Computed values

* Ru6GeSi2 in P-62m, on the lattice of Pd6GeSi2: HISS (remark: doubtful: the cell isn't fully relaxed) calculated band gap 0.00 eV
* CsAgO2 in Pmmm: PBEsol calculated band gap 0.51 eV
* IrAl$_5$ in Pmmm: HSE06 calculated band gap 0.00 eV
* Li3Sc3TiSe8 in R-3m: HSE06 calculated band gap 1.37 eV